First-principles data

Within r2SCAN+rVV10 with HSE06 band edges, Fm-3m ZrO2(110) on P3121 GeO2(10-10) is found to have a valence-band edge of ZrO$_2$ above that of GeO$_2$ of 1.09 eV and a conduction-band edge of ZrO$_2$ above that of GeO$_2$ of 0.65 eV.

Within r²SCAN, Ge$_3$O$_4$ in P4$_2$/mbc is found to have an E$_{hull}$ of 100 meV per atom, a cohesion energy of 4.74 eV atom⁻¹ and a crystallographic density D$_x$ of 5.13 g/cm^3.

U3PuN4 in Cmmm was studied in r²SCAN, where its heat of formation equals -1.53 eV atom⁻¹.

La$_3$Ir$_4$Al$_7$ in C2/m was studied in r²SCAN, where its elastic modulus c$_{11}$ equals 166 GPa, its elastic modulus c$_{12}$ equals 88.3 GPa, its elastic modulus c$_{13}$ equals 65.6 GPa, its elastic modulus c$_{22}$ equals 179 GPa, its elastic modulus c$_{23}$ equals 94.8 GPa and its elastic modulus c$_{33}$ equals 165 GPa.